Q: What does r2SCAN+rVV10 shifted to the HSE06 gap give for Br5Fr4Tl (space group I4)?
A: The refractive index at long wavelengths is 1.74, the electronic permittivity is 3.04, the refractive index at 589 nm is 1.78, the birefringence at long wavelengths is 0.002, the birefringence at 589 nm is 0.000 and the Abbe number is 27.

Task: estimate the r2SCAN shifted to the HSE06 gap result for CdP6N12H4 (space group Cmce).
Answer: refractive index at long wavelengths 1.94, electronic permittivity 3.78, refractive index at 589 nm 1.97, birefringence at long wavelengths 0.034, birefringence at 589 nm 0.039 and Abbe number 47

As measured, CdS (greenockite, P63mc) has a refractive index of 2.506 (at 589 nm). As measured, CdS (hexagonal, P63mc) has an electronic permittivity of 5.3 (298 K).
Task: estimate the r2SCAN+rVV10 shifted to the HSE06 gap result for CdS (space group Pm-3n).
Answer: refractive index at long wavelengths 2.10, electronic permittivity 4.40, refractive index at 589 nm 2.26, onset of direct absorption at 1 per μm 2.34 eV, computed onset above band gap 0.02 eV and onset of direct absorption at 10 per μm 3.59 eV

Q: What does r2SCAN+U shifted to the HSE06 gap give for CrLi4O6Pa (space group C2)?
A: The refractive index at long wavelengths is 1.92, the electronic permittivity is 3.70, the refractive index at 589 nm is 1.96, the birefringence at long wavelengths is 0.105, the birefringence at 589 nm is 0.114 and the Abbe number is 40.

Q: What does r2SCAN shifted to the HSE06 gap give for Cr2LaO8Rb (space group P4/nnc)?
A: The refractive index at long wavelengths is 2.05, the electronic permittivity is 4.21, the refractive index at 589 nm is 2.14, the birefringence at long wavelengths is 0.000, the birefringence at 589 nm is 0.003 and the Abbe number is 17.

Task: estimate the r2SCAN+rVV10 shifted to the HSE06 gap result for C18H16N2S2 (space group P2_1/c).
Answer: refractive index at long wavelengths 1.88, electronic permittivity 3.53, refractive index at 589 nm 1.94, birefringence at long wavelengths 0.385, birefringence at 589 nm 0.440 and Abbe number 19

Q: What does r2SCAN shifted to the HSE06 gap give for AgCaS3Sc (space group Cmcm)?
A: The refractive index at long wavelengths is 2.59, the electronic permittivity is 6.73, the refractive index at 589 nm is 2.83, the birefringence at long wavelengths is 0.064, the birefringence at 589 nm is 0.103 and the onset of direct absorption at 1 per μm is 2.45 eV.

Q: What does r2SCAN+rVV10 shifted to the HSE06 gap give for C18H17NO4 (space group P2_1)?
A: The refractive index at long wavelengths is 1.80, the electronic permittivity is 3.22, the refractive index at 589 nm is 1.89, the birefringence at long wavelengths is 0.153, the birefringence at 589 nm is 0.252 and the Abbe number is 9.2.